Computed values

Compound & Symmetry & experiment & Method & Remark & Result \\
\hline
AgCuAl$_{2}$Te$_{4}$ & I$\bar{4}$2m & - & r²SCAN & - & lowest optical-branch frequency at the BZ center (negative for an imaginary mode) 49.47 1/cm; mean linear thermal expansivity at 300 K 7.941 ×10⁻⁶ K⁻¹; Grüneisen γ(300 K) 0.924; constant-pressure heat capacity at 300 K 189.84 J/(mol K); entropy at 298.15 K 315.52 J/(mol K) \\
YAu$_{6}$In$_{2}$ & C2/m & - & r²SCAN & - & energy above the convex hull 70 meV/atom; cohesion energy 3.67 eV/atom; total density of states (TDOS) at E$_{F}$ 0.33 per eV per atom; bare Sommerfeld coefficient 6.93 mJ/(mol K²); volumetric mass density 14.09 g/cm3; formation energy per atom including spin-orbit coupling -0.400 eV/atom \\
MgVRh$_{2}$ & P4/mmm & - & r²SCAN & - & energy above the convex hull 12 meV/atom; cohesion energy 4.83 eV/atom; total density of states (TDOS) at E$_{F}$ 0.58 per eV per atom; bare Sommerfeld coefficient 5.44 mJ/(mol K²); volumetric mass density 8.24 g/cm3 \\
I-Cu$_{2}$MoS$_{4}$ & - & - & r²SCAN+rVV10 & - & entropy of lattice vibrations at 50 K 23.1 J/(mol K); entropy of lattice vibrations at 100 K 65.8 J/(mol K); entropy of lattice vibrations at 200 K 143.5 J/(mol K); entropy of lattice vibrations at 298 K 201.6 J/(mol K); entropy of lattice vibrations at 600 K 315.0 J/(mol K); entropy of lattice vibrations at 1000 K 402.5 J/(mol K) \\
Mg2CoIrP2 & Ibam & - & r²SCAN & - & energy above the convex hull 114 meV/atom; cohesion energy 4.24 eV/atom; total density of states (TDOS) at E$_{F}$ 0.34 per eV per atom; bare Sommerfeld coefficient 4.86 mJ/(mol K²); volumetric mass density 6.71 g/cm3; formation energy per atom including spin-orbit coupling -0.554 eV/atom \\
Ir & P63/mmc & Ir (Fm-3m): cohesive energy 6.93 eV per atom (sublimation energy); Ir (fcc, Fm-3m): Sommerfeld coefficient 3.2 mJ/(mol K²), density 22.42 g/cm³ (293 K) & r²SCAN & - & energy above the convex hull 40 meV/atom; cohesion energy 7.08 eV/atom; total density of states (TDOS) at E$_{F}$ 0.94 per eV per atom; bare Sommerfeld coefficient 2.23 mJ/(mol K²); volumetric mass density 22.43 g/cm3; formation energy per atom including spin-orbit coupling 0.040 eV/atom \\
CoIr$_{4}$Zn & P4/mmm & - & PBEsol+DMFT & - & Sommerfeld parameter γ 26.508 mJ/(mol K²) \\
Ca$_{2}$Ni$_{4}$RuGe$_{3}$ & P$\bar{4}$m2 & - & r²SCAN & - & energy above the convex hull 74 meV/atom; cohesion energy 4.47 eV/atom; total density of states (TDOS) at E$_{F}$ 0.58 per eV per atom; bare Sommerfeld coefficient 13.6 mJ/(mol K²); volumetric mass density 6.60 g/cm3 \\
Sn-doped AuIn$_{2}$ (Sn on 6/14 In sites) & - & - & r²SCAN & - & (V$_{compound}$ − V$_{elements}$)/V$_{elements}$ 2.28 %; formation energy -0.245 eV/atom; formation energy relative to competing phases 0.0074 eV/atom \\
TiNb$_{3}$C$_{2}$ & P3m1 & - & PBEsol+DMFT & - & Sommerfeld parameter γ 11.664 mJ/(mol K²) \\
PrCd$_{3}$P$_{3}$ & P6$_{3}$/mmc & - & r²SCAN & - & heat capacity at 50 K and constant volume 67.2 J/(mol K); heat capacity at 100 K and constant volume 113.4 J/(mol K); heat capacity at 200 K and constant volume 151.9 J/(mol K); heat capacity at 298 K and constant volume 163.1 J/(mol K); heat capacity at 600 K and constant volume 171.5 J/(mol K); heat capacity at 1000 K and constant volume 173.6 J/(mol K) \\
Ca2Zn3Ge & Fmmm & - & r²SCAN & - & energy above the convex hull 32 meV/atom; cohesion energy 2.52 eV/atom; total density of states (TDOS) at E$_{F}$ 0.44 per eV per atom; bare Sommerfeld coefficient 6.18 mJ/(mol K²); volumetric mass density 4.61 g/cm3 \\
non-crystalline 65Ta$_{2}$O$_{5}$-35Ga$_{2}$O$_{3}$ (mol%) & - & - & r²SCAN+rVV10 & a learned potential made the glass & lattice vibrational entropy at 300 K 2.47 k_B per atom; zero-point vibrational energy (ZPVE) 71.8 meV/atom \\
Sc2OSe2 & C2/m & - & r²SCAN+rVV10, harmonic, at constant volume & - & isochoric heat capacity at 298 K from r2SCAN harmonic lattice dynamics 110.5 J/(mol K) \\
Ca$_{5}$Au$_{4}$ & P2$_{1}$/c & - & r²SCAN & - & energy above the convex hull 0.0 meV/atom; cohesion energy 3.47 eV/atom; total density of states (TDOS) at E$_{F}$ 0.50 per eV per atom; bare Sommerfeld coefficient 10.62 mJ/(mol K²); volumetric mass density 6.96 g/cm3; formation energy per atom including spin-orbit coupling -0.806 eV/atom \\
HfZrO$_{4}$ & P$\bar{4}$m2 & - & PBEsol, harmonic & - & top-to-bottom frequency ratio of the lowest-lying gap in the PBEsol phonon spectrum (1 when there is no gap) 1; ZPE (PBEsol) 66.5 meV/atom; PBEsol vibrational entropy S$_{vib}$ at 298 K 118.8 J/(mol K) \\